Crystal  Space group  Method  L* (CIELAB colour)  a* (CIELAB colour)  b*  Chroma in the CIE L*a*b* colour space
Ca8Pt2Sb  #12  r2SCAN  74  4  12  13
DyFeSi  P4/nmm  r2SCAN  73  4  3  5
HfPdPt  #164  r2SCAN  74  -1  -3  4
NbRhGa  P-62m  r2SCAN  81  -2  4  4
Ca2InSn2  P4/mbm  r2SCAN  77  -1  0.00  1
Sc3Mg3Pd2Pt  #189  r2SCAN  79  2  10  10
ordered Ta0.5Nb0.5Rh  #123  r2SCAN  83  -3  2  3
Sr2PtGe  #11  r2SCAN  69  6  9  11
CeFeSi  #129  r2SCAN  74  2  3  4
LaMgCu4Al2  #166  r2SCAN  77  0.00  3  3
Ca2InSnN  #123  r2SCAN  80  -3  5  6
SrPd11Si  #12  r2SCAN  81  1  3  3
V6Mo5Ru  #71  r2SCAN  82  0.00  4  4
Y3GeTe2  #12  r2SCAN+rVV10  65  -1  3  3
Pt2Sn  #139  r2SCAN  79  -1  3  3
HfTaPd6  #194  r2SCAN  82  -3  0.00  3
FeNi  #227  r2SCAN  83  -2  1  3
Zn5Ga6Al  #12  r2SCAN  92  -1  -4  4
InGa2Sn  #123  r2SCAN  95  0.00  -1  1
ScTiGe  I4/mmm  r2SCAN  75  -3  1  3
Au2Sb  #12  r2SCAN  85  0.00  0.00  1
Zn2Ga3Sn  Cmcm  r2SCAN  95  0.00  0.00  1
Ca2CuBe2P3  #194  r2SCAN  68  -1  0.00  1
SrCuS2  #129  r2SCAN  44  7  3  7
Zr2AsTe  #194  r2SCAN  69  4  3  5
Hf3Cu4Si6  I4/mmm  r2SCAN  79  0.00  5  5
Au3Cd  #139  r2SCAN  87  4  14  14
Ba2AgZn4Ge3  #115  r2SCAN  79  -2  1  2
HfNb6Mo2  C2/m  r2SCAN  80  1  0.00  1
PrGa2Al2  #139  r2SCAN  82  0.00  1  1
Pd3Pt2Al  #65  r2SCAN  85  1  4  4
Ta3Rh3Pd2  #47  r2SCAN  83  -1  3  3